DFT results

At the PET-MAD-S 1.6 (machine-learned potential) level, NiCuSb2 (#164) shows a conventional cell volume (4 atoms) of 72.84 Å³.
According to HISS, Nb3Cr (Immm) has a unit-cell volume of 130.5 Å³ and a number of formula units Z of 2.
At the r²SCAN level, V2MnCo3Ga2 (#224) shows a cell volume V (16 atoms) of 189.9 Å³ and a volume per atom of 11.87 Å³.
According to r2SCAN+rVV10, Ba2CdP2 (Cmc21) has a volume of the unit cell (20 atoms) of 605.0 Å³.